DFT results

compound & space group & case & method & remark & result \\
\hline
LaAuSb2 & P4/nmm & holes & r²SCAN + SOC & The undoped crystal's own electrons and holes change the coefficient by 10 μV/K or more up to 10²¹ per cm³ at 300 K, up to 10²¹ at 600 K and up to 10²¹ at 900 K, and the second set's often at heavier doping and lower temperature too. Those values, of which some even have their sign reversed, hang on the overlap, and on giving electrons and holes the same relaxation time. r2SCAN can close a real gap. HSE06 gives these bands no gap & S (600 K, doping 1e+19 cm⁻³) -23 μV/K; S (600 K, doping 1e+21 cm⁻³) -34 μV/K \\
ZnAlPSe & R3m & electrons & r²SCAN + SOC & - & S (600 K, doping 1e+18 cm⁻³) -569 μV/K; S (600 K, doping 1e+19 cm⁻³) -372 μV/K; S (600 K, doping 1e+20 cm⁻³) -188 μV/K; S (600 K, doping 1e+21 cm⁻³) -71 μV/K \\
davanite (K$_2$TiSi$_6$O$_{15}$) & - & holes in the valence band & r²SCAN + SOC & The holes are so heavy that they may hop rather than move in bands, which the calculation assumes & S (600 K, doping 1e+18 cm⁻³) 755 μV/K; S (600 K, doping 1e+19 cm⁻³) 557 μV/K; S (600 K, doping 1e+20 cm⁻³) 358 μV/K; S (600 K, doping 1e+21 cm⁻³) 154 μV/K \\
orthorhombic PbB$_4$O$_7$ & Pmn2$_1$, no. 31 & holes in the valence band & HSE06 + SOC & - & S (600 K, doping 1e+18 cm⁻³) 672 μV/K; S (600 K, doping 1e+19 cm⁻³) 474 μV/K; S (600 K, doping 1e+20 cm⁻³) 281 μV/K; S (600 K, doping 1e+21 cm⁻³) 125 μV/K \\
YGaI & P-3m1 & holes & HSE06 + SOC & - & S (600 K, doping 1e+18 cm⁻³) -78 μV/K; S (600 K, doping 1e+19 cm⁻³) -78 μV/K; S (600 K, doping 1e+20 cm⁻³) -72 μV/K; S (600 K, doping 1e+21 cm⁻³) 31 μV/K \\
AgCuZnSnSe4 & I-4 & holes & r²SCAN + SOC & The undoped crystal's own electrons and holes change the coefficient by 10 μV/K or more up to 10¹⁸ per cm³ at 300 K, up to 10¹⁹ at 600 K and up to 10²⁰ at 900 K, and the second set's often at heavier doping and lower temperature too. Those values, of which some even have their sign reversed, hang on the gap, and on giving electrons and holes the same relaxation time. r2SCAN usually makes a gap too narrow. HSE06 gives these bands a gap of 0.75 eV & S (600 K, doping 1e+18 cm⁻³) -81 μV/K; S (600 K, doping 1e+19 cm⁻³) 147 μV/K; S (600 K, doping 1e+20 cm⁻³) 255 μV/K; S (600 K, doping 1e+21 cm⁻³) 119 μV/K \\
hexagonal LaCuSn & P6$_3$/mmc, no. 194 & electron transport & HSE06 + SOC & - & S (600 K, doping 1e+18 cm⁻³) -19 μV/K; S (600 K, doping 1e+19 cm⁻³) -19 μV/K; S (600 K, doping 1e+20 cm⁻³) -19 μV/K; S (600 K, doping 1e+21 cm⁻³) -20 μV/K \\
tetragonal Ba$_4$Ti$_3$O$_{10}$ & I4/mmm, no. 139 & holes in the valence band & HSE06 + SOC & - & S (600 K, doping 1e+18 cm⁻³) 792 μV/K; S (600 K, doping 1e+19 cm⁻³) 594 μV/K; S (600 K, doping 1e+20 cm⁻³) 398 μV/K; S (600 K, doping 1e+21 cm⁻³) 215 μV/K \\